DFT results

With r²SCAN, we obtain for NiPo$_{2}$Cl (space group R$\bar{3}$m) a unit-cell volume (hexagonal axes, Z = 3) of 300.0 Å³.